Within r2SCAN meta-GGA, Hf4VN4 (I4/m) is found to have an energy above hull of 114 meV/atom, a cohesive energy of 7.10 eV/atom, a states at Fermi level of 0.30 per eV per atom, an unenhanced Sommerfeld coefficient of 6.30 mJ/(mol K²), a density of 12.34 g/cm³ and a formation energy with spin-orbit coupling of -1.618 eV/atom.
Within DFT (PBEsol), V2MoCr (Fm-3m) is found to have a lowest optical phonon at the zone centre (negative if imaginary) of 245.5 cm⁻¹, a mean linear thermal expansion coefficient at 300 K of 6.623 10⁻⁶/K, a mean Grüneisen parameter at 300 K of 1.612, a heat capacity at constant pressure at 300 K of 92.84 J/(mol K) and an entropy at 298.15 K of 100.28 J/(mol K).
Ti3Ni (I4/mmm) was studied in PBEsol+DMFT, where its electronic heat capacity coefficient γ equals 19.516 mJ/(mol K²).
Within PBEsol+DMFT, D022 NbPd3 (I4/mmm) is found to have an electronic heat capacity coefficient γ of 5.456 mJ/(mol K²).
Within r2SCAN meta-GGA, ScAlSn (Cmcm) is found to have an energy above hull of 103 meV/atom, a cohesive energy of 4.05 eV/atom, a states at Fermi level of 0.38 per eV per atom, an unenhanced Sommerfeld coefficient of 2.67 mJ/(mol K²), a density of 4.98 g/cm³ and a formation energy with spin-orbit coupling of -0.425 eV/atom.
Within r2SCAN meta-GGA, La2ScRh3Sb4 (P-4m2) is found to have an energy above hull of 106 meV/atom, a cohesive energy of 4.83 eV/atom, a states at Fermi level of 0.44 per eV per atom, an unenhanced Sommerfeld coefficient of 10.5 mJ/(mol K²), a density of 8.06 g/cm³ and a formation energy with spin-orbit coupling of -0.984 eV/atom.
Within r2SCAN meta-GGA, Ca3Pd3Ga8 (C2/m) is found to have an energy above hull of 38 meV/atom, a cohesive energy of 3.58 eV/atom, a states at Fermi level of 0.29 per eV per atom, an unenhanced Sommerfeld coefficient of 9.7 mJ/(mol K²) and a density of 6.42 g/cm³.
Within r2SCAN meta-GGA, CrPd4 (I4/m) is found to have an energy above hull of 11 meV/atom, a cohesive energy of 4.10 eV/atom, a states at Fermi level of 1.00 per eV per atom, an unenhanced Sommerfeld coefficient of 11.75 mJ/(mol K²) and a density of 10.75 g/cm³.
Within r2SCAN meta-GGA, Zr9W4B (P6_3/mmc) is found to have an energy above hull of 58 meV/atom, a cohesive energy of 6.49 eV/atom, a states at Fermi level of 0.71 per eV per atom, an unenhanced Sommerfeld coefficient of 23.5 mJ/(mol K²), a density of 9.33 g/cm³ and a formation energy with spin-orbit coupling of -0.109 eV/atom.
Within PBEsol+DMFT, CoNiW2P4 (P-3m1) (sheared by +3% between the [0001] and [1-100] axes) is found to have an electronic heat capacity coefficient γ of 7.392 mJ/(mol K²).
Ba2MgH6 (P-3m1) was studied in r2SCAN meta-GGA, where its vibrational entropy (50 K) equals 18.0 J/(mol K), its vibrational entropy (100 K) equals 48.6 J/(mol K), its vibrational entropy (200 K) equals 97.2 J/(mol K), its vibrational entropy (298 K) equals 138.6 J/(mol K), its vibrational entropy (600 K) equals 245.7 J/(mol K) and its vibrational entropy (1000 K) equals 346.5 J/(mol K).
HfTi4Ir5 (P4/mmm) was studied in r2SCAN meta-GGA, where its energy above hull equals 43 meV/atom, its cohesive energy equals 7.01 eV/atom, its states at Fermi level equals 0.74 per eV per atom, its unenhanced Sommerfeld coefficient equals 17.5 mJ/(mol K²), its density equals 14.43 g/cm³ and its formation energy with spin-orbit coupling equals -0.933 eV/atom.
Sr3NF3 (Pm-3m) was studied in r2SCAN meta-GGA, where its isochoric heat capacity (50 K) equals 42.0 J/(mol K), its isochoric heat capacity (100 K) equals 99.4 J/(mol K), its isochoric heat capacity (200 K) equals 145.6 J/(mol K), its isochoric heat capacity (298 K) equals 160.3 J/(mol K), its isochoric heat capacity (600 K) equals 170.8 J/(mol K) and its isochoric heat capacity (1000 K) equals 172.9 J/(mol K).
InAlP2 (Pmm2) was studied in r2SCAN meta-GGA, where its lowest optical phonon at the zone centre (negative if imaginary) equals 56.41 cm⁻¹, its mean linear thermal expansion coefficient at 300 K equals 3.431 10⁻⁶/K, its mean Grüneisen parameter at 300 K equals 0.524, its heat capacity at constant pressure at 300 K equals 86.40 J/(mol K) and its entropy at 298.15 K equals 106.64 J/(mol K).
Cu2TaF8 (P-3m1) was studied in r2SCAN meta-GGA, where its energy above hull equals 131 meV/atom, its cohesive energy equals 4.60 eV/atom, its states at Fermi level equals 0.15 per eV per atom, its unenhanced Sommerfeld coefficient equals 3.8 mJ/(mol K²), its density equals 5.28 g/cm³ and its formation energy with spin-orbit coupling equals -2.523 eV/atom.
NiPt (R-3m) (double counting: fixed, bands: pbesol, kelvin: 600) was studied in PBEsol+DMFT at 600 K with a fixed double counting, paramagnetic, where its paramagnet's gap by DMFT equals 0.0 eV, its mass enhancement by DMFT equals 2.03, its electronic heat capacity coefficient γ by DMFT, per formula unit equals 20.8 mJ/(mol K²), its paramagnet's largest lasting local moment along one axis by DMFT equals 0.46 μB and its largest instantaneous local moment along one axis by DMFT equals 1.06 μB. As measured, Pt0.5Ni0.5 (alloy, disordered fcc, Fm-3m) has a band gap of 0 eV (a metal, no gap) and a Sommerfeld coefficient of 12.81 mJ/(mol K²) (polycrystal, disordered, low-temperature specific heat).